Calculated properties

Formula & Symmetry & Functional & Cell volume [Å³] & Number of formula units Z \\
\hline
MgZnO2 & P4/nmm & PET-OMat-S (machine-learned potential) & 79.51 & 2 \\